DFT results

Task: estimate the HSE result for Rb2HfF6 (space group P-3m1).
Answer: computed band gap 9.54 eV

Task: estimate the DD-r2SCANH with spin-orbit coupling result for As2 Ba1 Ca2 (space group No. 164).
Answer: computed band gap 2.43 eV